First-principles data

We ran r2SCAN+rVV10 on amorphous Ti₀.₈₄Si₀.₀₉Nb₀.₀₇O₂.₀₄ (remark: a learned potential made the glass) and found that its density is 3.906 g cm⁻³, its modulus of elasticity in tension is 124.491 GPa, its mean number of nearest neighbours around a cation is 5.495, its mean bond length ⟨d⟩ is 1.916 Å and its energy of formation is -3.220 eV/atom.
When YScPdZn in No. 216 is calculated with r2SCAN, the interband imaginary permittivity ε″ at 0.5 eV is 99, the interband imaginary permittivity ε″ at 0.75 eV is 31, the interband imaginary permittivity ε″ at 1 eV is 12, the interband imaginary permittivity ε″ at 1.25 eV is 7.4, the interband imaginary permittivity ε″ at 1.5 eV is 9.2 and the interband imaginary permittivity ε″ at 2 eV is 7.1.
When zinc gallate (100)/germanium (100) is calculated with r2SCAN+rVV10, the shortest nearest-neighbor distance across the interface is 1.75 Å and the potential step due to the interface dipole is 1.06 eV.
We ran r2SCAN+rVV10 on BaYAuTe₃ in No. 11 and found that its vib. free energy (50 K) is 14 meV per atom, its vib. free energy (100 K) is 5 meV per atom, its vib. free energy (200 K) is -30 meV per atom, its vib. free energy (298 K) is -76 meV per atom, its vib. free energy (600 K) is -262 meV per atom and its vib. free energy (1000 K) is -570 meV per atom.
When holes in Ba₃Al₂P₄ in No. 15 is calculated with r2SCAN+SOC, the Seebeck coefficient α for a doping density of 1e+18/cm³ at 300 K is 494 μV K⁻¹, the Seebeck coefficient α for a doping density of 1e+19/cm³ at 300 K is 300 μV K⁻¹, the Seebeck coefficient α for a doping density of 1e+20/cm³ at 300 K is 138 μV K⁻¹ and the Seebeck coefficient α for a doping density of 1e+21/cm³ at 300 K is 49 μV K⁻¹.
When Sr₆Pd₃Ga in No. 11 is calculated with r2SCAN, the plasma frequency ω_p is 1.76 eV, the rms Fermi velocity ⟨v_F²⟩^(1/2) is 2.81 ×10⁵ m/s, the ρ_0 × λ is 49.8 ×10⁻¹⁶ Ω m², the ω_p,min is 1.32 eV, the highest plasma frequency ω_p in any direction is 2.15 eV and the ρ × λ (best axis) is 36.5 ×10⁻¹⁶ Ω m².
We ran r2SCAN+rVV10 on SnZrTiSe₆ in No. 8 and found that its density is 5.384 g cm⁻³, its mean nearest-neighbour (NN) spacing is 2.611 Å, its cell length a is 19.58 Å, its lattice parameter b is 3.731 Å, its c lattice constant is 6.179 Å and its lattice angle β of the conventional cell is 90.80 degrees.
We ran r2SCAN+rVV10 on NbCl₄ in No. 12 and found that its u_rms(Nb) along a at 298 K is 0.125 Å, its b-axis RMS displacement of Nb at 298 K is 0.100 Å, its square root of the c-axis mean-square displacement (MSD) of Nb at 298 K is 0.137 Å, its u_rms(Cl) along a at 298 K is 0.155 Å, its b-axis RMS displacement of Cl at 298 K is 0.129 Å and its square root of the c-axis mean-square displacement (MSD) of Cl at 298 K is 0.157 Å.